CdHgBe2S4 (P3m1); MACE-MPA-0 (machine-learned potential); conventional cell volume: 160.8 Å³; number of atoms in the cell: 8
FeGa5Lu (#123); PET-OMat-S (machine-learned potential); cell volume V (Z = 1): 119.5 Å³; volume per atom: 17.08 Å³
ordered BeCd0.5Zn1.5Se3 (#156); PET-OMat-S (machine-learned potential); unit cell volume: 269.4 Å³; number of atoms in the cell: 12
Ba2SrAg (Pnma); PBEsol; unit cell volume: 700.6 Å³; number of formula units Z: 4
NiO4Y2 (#139); PET-OMat-S (machine-learned potential); unit-cell volume (Z = 2): 171.3 Å³
GaNaTe2 (#115); PBEsol; volume of the unit cell (Z = 1): 134.7 Å³
ReSi4Ta (#12); PBE; volume of the unit cell (12 atoms): 167.0 Å³
rock-salt PbS; HSE06; volume of the conventional unit cell (Z = 4): 212.6 Å³
GeMn2Ni2Sb (#115); r2SCAN; unit cell volume (6 atoms): 94.44 Å³
F6GeKTl (#149); r2SCAN; volume of the conventional unit cell (Z = 1): 168.0 Å³
HoO3Rh perovskite; r2SCAN; unit-cell volume (Z = 4): 225.4 Å³
O3V2 (#166); PBE; cell volume (hexagonal axes): 283.3 Å³; number of atoms in the cell: 15
LiO2RbZn (#156); WC; volume of the conventional unit cell: 67.09 Å³; number of atoms in the cell: 5; volume per atom: 13.42 Å³
Ba3Pb2Sn2Zn2 (#8); PBEsol; cell volume: 583.4 Å³; number of atoms in the cell: 18
Ag2InSbSe4 (Fmmm); r2SCAN; unit-cell volume (Z = 4): 737.8 Å³; volume per atom: 23.06 Å³
AsSbSe3 (#62); r2SCAN; cell volume (20 atoms): 537.4 Å³; volume per atom: 26.87 Å³
O6PbSrTi2 (#107); MACE-MPA-0 (machine-learned potential); volume of the conventional unit cell: 254.3 Å³; number of atoms in the cell: 20
hcp In; PBE; unit cell volume: 55.51 Å³; number of atoms in the cell: 2; volume per atom: 27.75 Å³
SrCuSb (P4/nmm); LDA; unit cell volume: 143.4 Å³; number of formula units Z: 2
Ba3O12Ta4 (#229); r2SCAN+rVV10; volume of the conventional unit cell: 525.5 Å³; number of atoms in the cell: 38
HfZr2MoN4 (P3m1); PET-OMat-S (machine-learned potential); unit cell volume: 91.57 Å³; number of formula units Z: 1
KMgNa2P (#129); r2SCAN; conventional cell volume (Z = 2): 302.1 Å³
AgCuO (#67); PBE; conventional cell volume (12 atoms): 189.7 Å³
Au4Ta (#139); r2SCAN; cell volume (10 atoms): 174.5 Å³